First-principles data

Zr4GaSiC2 (space group P-6m2) / PBEsol / cell volume V 129.5 Å³ / number of formula units Z 1
RbTlSiS3 (space group C2/m) / HSE06 / unit cell volume (Z = 4) 719.3 Å³
WRuIr2 (space group P4/mmm) / r²SCAN / volume of the conventional unit cell 57.28 Å³ / number of formula units Z 1
γ-TaNO / MACE-MPA-0 (machine-learned potential) / cell volume V (Z = 8) 332.7 Å³
NbAg (space group Pm-3m) / MACE-MPA-0 (machine-learned potential) / unit cell volume (Z = 1) 36.74 Å³
Heusler LuCu2In (space group Fm-3m) / PBEsol / unit cell volume 267.7 Å³ / number of atoms in the cell 16
CuAlTeSe (space group Cc) / r²SCAN / cell volume V (16 atoms) 389.1 Å³ / volume per atom 24.32 Å³
BaBOF3 (space group P4_12_12) / r²SCAN / unit cell volume (Z = 8) 610.1 Å³
SrS2 (strontium disulfide) (space group I4/mmm) / PBEsol / volume of the unit cell (Z = 2) 152.1 Å³ / volume per atom 25.35 Å³
La4NiIn12 (space group Im-3m) / r²SCAN / volume of the conventional unit cell (Z = 2) 871.8 Å³
Sn2PF (space group Pmn21) / optB88-vdW / unit cell volume 204.2 Å³ / number of formula units Z 2 / volume per atom 25.53 Å³
AlB2P2As (space group C2) / PBEsol / cell volume (24 atoms) 354.6 Å³
Ge2OS (space group P-4m2) / rev-vdW-DF2 / volume of the unit cell (Z = 1) 72.42 Å³ / volume per atom 18.10 Å³
DyMoO3 (space group Pnma) / r2SCAN+U / cell volume V (20 atoms) 246.4 Å³
Mg3Pd6Ag2Au (space group C2/m) / HSE06 / cell volume V (Z = 2) 383.6 Å³
Ga2Al4AsSb5 (space group P3m1) / HSE06 / cell volume 337.1 Å³ / number of atoms in the cell 12 / volume per atom 28.09 Å³
A15 elemental iron (space group Pm-3n) / CHGNet 0.3.0 (machine-learned potential) / volume of the conventional unit cell 93.75 Å³ / number of atoms in the cell 8
BaNi4O8 (space group R-3m) / r2SCAN+U / unit-cell volume (hexagonal axes, Z = 3) 532.4 Å³ / volume per atom 13.65 Å³
VGeSi (space group P4/nmm) / r²SCAN / volume of the conventional unit cell 87.06 Å³ / number of formula units Z 2
HfPd2In (space group P4/mmm) / PBEsol / volume of the conventional unit cell (Z = 1) 70.91 Å³
CsBrF (space group I4/mmm) / r²SCAN / unit cell volume 370.3 Å³ / number of atoms in the cell 12
SrCoSb2S5 (space group P21/c) / r²SCAN / volume of the unit cell (Z = 8) 1783 Å³ / volume per atom 24.77 Å³
CsK4 (space group C2/m) / WC / cell volume 669.9 Å³ / number of atoms in the cell 10
Ag10Au2AlIn3 (space group Pmmm) / PBEsol / volume of the conventional unit cell (16 atoms) 278.0 Å³